Computed values

compound & space group & system & method & remark & result \\
\hline
CaFe2O4-type SrY$_{2}$O$_{4}$ & - & valence-band holes & HSE06 with spin–orbit coupling & - & thermopower at 300 K for a doping level of 1e+18 cm⁻³ 637 uV/K; thermopower at 300 K for a doping level of 1e+19 cm⁻³ 439 uV/K; thermopower at 300 K for a doping level of 1e+20 cm⁻³ 250 uV/K; thermopower at 300 K for a doping level of 1e+21 cm⁻³ 101 uV/K \\
RbGd2CuSe4 & Cmcm & - & r2SCAN+rVV10 & - & m*$_{DOS}$ (electrons) 1.0 m_0; effective density of states for electrons at T = 300 K 2.6e+19 cm^-3; separation between the lowest conduction band and the next one of the same spin 0.00 eV; m$_{h}$* 0.85 m_0; m$_{h}$* (DOS) 1.1 m_0; hole effective density of states (Nv) at 300 K 2.7e+19 cm^-3 \\
C$_{6}$H$_{3}$F$_{3}$ & #15 & at 2 GPa & r2SCAN+D3(BJ)-ATM & - & CBM effective mass 2.74 m_0 \\
La$_{2}$Rh$_{4}$CoAs$_{3}$ & #115 & - & r2SCAN & doubtful & spin polarization ratio near the Fermi energy -25.69 %; maximum local spin moment 2.120 μB \\
Cu$_{2}$Si & #63 & - & r2SCAN & - & Fermi-level DOS projected onto Cu 3d orbitals (per eV per Cu atom) 0.062; Fermi-level DOS projected onto Si 3p orbitals (per eV per Si atom) 0.22 \\
ZrAgZn & #187 & - & HSE06 & - & minimum optical phonon frequency ω$_{min}$ at the Γ point (imaginary modes negative) 79.80 cm-1 \\
Nb2Co6B & Fm-3m & - & r2SCAN & - & maximum spin moment within an atomic sphere 0.67 μB \\
TaCo$_{2}$ & #139 & - & PBEsol & - & DOS near E$_{F}$ (about ±0.2 eV) 1.578 states/eV per atom; average v$_{F}$ 1.634 10⁵ m/s; spin polarization ratio near the Fermi energy -72.29 %; maximum local spin moment 0.922 μB \\
CsAgHfSe$_{3}$ & #11 & - & r2SCAN+rVV10 shifted to the HSE06 gap & - & calculated E$_{onset}$ − E$_{g}$ 0.40 eV; direct absorption onset at α = 10 μm⁻¹ 2.83 eV; absorption coefficient at 589 nm from direct transitions 1.7 per μm; ideal PCE at 0.5 μm absorber thickness (direct transitions only) 19.8 % \\
InGaAlSb$_{3}$ & #44 & - & r2SCAN+rVV10 and r2SCAN & signs depend on the cell's orientation & piezoelectric matrix element e$_{15}$ (stress-charge form) -0.14 C m⁻²; piezoelectric matrix element e$_{24}$ (stress-charge form) 0.12 C m⁻²; piezoelectric matrix element e$_{31}$ (stress-charge form) -0.13 C m⁻²; piezoelectric matrix element e$_{32}$ (stress-charge form) 0.14 C m⁻²; piezoelectric matrix element e$_{33}$ (stress-charge form) 0.00 C m⁻² \\
CoSbTe$_{3}$ & #62 & - & r2SCAN+rVV10 & - & Fermi-level DOS projected onto Co 3d orbitals (per eV per Co atom) 0.064; Fermi-level DOS projected onto Sb 5s orbitals (per eV per Sb atom) 0.001; Fermi-level DOS projected onto Sb 5p orbitals (per eV per Sb atom) 0.034; Fermi-level DOS projected onto Te 5s orbitals (per eV per Te atom) 0.003; Fermi-level DOS projected onto Te 5p orbitals (per eV per Te atom) 0.017 \\
L-Mg$_{2}$NF & - & H$_\text{i}$ center & r2SCAN with HSE06 band edges & - & (+/-) transition level above the valence band 2.52 eV; (+/-) transition level below the conduction band 1.08 eV \\
Ca$_{3}$Cu$_{2}$Al$_{2}$ & #57 & - & r2SCAN & - & average QTAIM charge of Ca 1.31 e; average QTAIM charge of Cu -1.55 e; average QTAIM charge of Al -0.41 e \\
Ca3TaNb3N8 & R-3m & - & r2SCAN & - & minimum tantalum–nitrogen bond distance d$_{min}$ 2.10 Å; minimum niobium–nitrogen bond distance d$_{min}$ 2.14 Å; minimum calcium–nitrogen bond distance d$_{min}$ 2.41 Å \\
AgVAs2S6 & P1 & - & HSE06 & - & calculated E$_{g}$ 1.82 eV \\
antifluorite Rb2Te & Fm-3m & - & HSEsol, of the electrons alone, at long wavelengths & - & n$_{max}$ − n$_{min}$ 0.000; optical refractive index 1.790 \\
K$_{2}$AuSbCl$_{6}$ & #1 & - & r2SCAN+rVV10 shifted to the HSE06 gap & - & refractive index at 589 nm at 16° to the c axis 1.88; refractive index at 589 nm in a direction 44° from the b axis 1.94; index of refraction at 43° to the a-axis for a wavelength of 589 nm 2.01 \\
FeTaNb$_{2}$Se$_{10}$ & #6 & - & HSE06 & - & calculated E$_{g}$ 0.00 eV \\
Ti2Sn & P63/mmc & electrons & r2SCAN with spin–orbit coupling & The undoped crystal's own electrons and holes change the coefficient by 10 μV/K or more up to 10²¹ per cm³ at 300 K, up to 10²¹ at 600 K and up to 10²¹ at 900 K, and the second set's often at heavier doping and lower temperature too. Those values, of which some even have their sign reversed, hang on the overlap, and on giving electrons and holes the same relaxation time. HSE06 gives these bands no gap & thermopower at 900 K for a doping level of 1e+18 cm⁻³ 8 uV/K; thermopower at 900 K for a doping level of 1e+19 cm⁻³ 8 uV/K; thermopower at 900 K for a doping level of 1e+20 cm⁻³ 5 uV/K; thermopower at 900 K for a doping level of 1e+21 cm⁻³ -20 uV/K \\
Th2MgGa2 & P4/mbm & (100) surface & r2SCAN & - & E$_{vac}$ − E$_{F}$ 3.69 eV \\
CsAgV$_{2}$Cl$_{8}$ & #147 & - & r2SCAN+U+rVV10 & - & average atomic basin volume of cesium from Bader analysis 37.3 Å^3; average atomic basin volume of silver from Bader analysis 18.8 Å^3; average atomic basin volume of vanadium from Bader analysis 11.2 Å^3; average atomic basin volume of chlorine from Bader analysis 31.6 Å^3 \\
Ba$_{3}$Cu$_{2}$Au$_{4}$ & #12 & - & r2SCAN & - & absorptive part of the interband relative permittivity at 3 eV 6.6; absorptive part of the interband relative permittivity at 5 eV 4.5 \\
BaCa$_{3}$Si$_{10}$O$_{6}$N$_{12}$ & #1 & - & r2SCAN & - & formation energy relative to the convex hull 4 meV atom⁻¹; cohesive energy E$_{c}$ 6.03 eV/atom; density ρ 3.45 g/cm3 \\
RhPSe & #198 & temp. 300 K & r2SCAN & - & lattice thermal conductivity κ$_{L}$ 34 W/m·K; isotopically pure lattice thermal conductivity 36 W/m·K; phonon thermal conductivity for a grain size of 100 nm 15 W/m·K; thermal diffusivity of the lattice 16 mm²/s; isochoric heat capacity Cv 2.20 MJ/(m³ K); heat-capacity-weighted anharmonic linewidth (% of frequency) 0.25 \\